Computed values

formula & symmetry & method & result \\
\hline
ZrTiO4 & Pmma & rigid-ion Morse (force field) & volume of the unit cell (12 atoms) 155.7 Å³; volume per atom 12.98 Å³ \\
Y$_{4}$C$_{2}$SbAs & P$\bar{6}$m2, No. 187 & MS-PBEl & volume of the unit cell 171.0 Å³; number of formula units Z 1 \\
AuBiPF & P3m1 & PBE+D3(BJ) & volume of the unit cell 90.70 Å³; number of formula units Z 1; volume per atom 22.68 Å³ \\
ZrRh$_{3}$In$_{2}$ & Cmmm, No. 65 & r2SCAN meta-GGA & volume of the unit cell 404.2 Å³; number of formula units Z 4; volume per atom 16.84 Å³ \\
Ag$_{2}$Be$_{7}$Te$_{8}$ & P$\bar{4}$m2, No. 115 & r2SCAN+rVV10 & volume of the unit cell (17 atoms) 385.4 Å³ \\
Ta$_{6}$IrGa$_{3}$ & Amm2, No. 38 & r2SCAN meta-GGA & volume of the unit cell (20 atoms) 334.4 Å³; volume per atom 16.72 Å³ \\
Pd8Bi4S & Pmm2 & r2SCAN meta-GGA & volume of the unit cell 247.1 Å³; number of formula units Z 1 \\
SbGaN$_{2}$ & R3m, No. 160 & DFT-LDA & volume of the unit cell (hexagonal axes) 330.0 Å³; number of atoms in the cell 24 \\
Rb2PtF6 & Fm-3m & PET-MAD-S 1.6 (machine-learned potential) & volume of the unit cell (36 atoms) 627.1 Å³; volume per atom 17.42 Å³ \\
GaAlSe3 & R32 & DFT-LDA & volume of the unit cell (hexagonal axes) 609.9 Å³; number of atoms in the cell 30 \\
CaTi$_{2}$Te$_{5}$ & P2/c, No. 13 & r2SCAN meta-GGA & volume of the unit cell (64 atoms) 2028 Å³ \\
LiCu$_{2}$As$_{2}$ & C2/m, No. 12 & r2SCAN meta-GGA & volume of the unit cell (10 atoms) 164.0 Å³ \\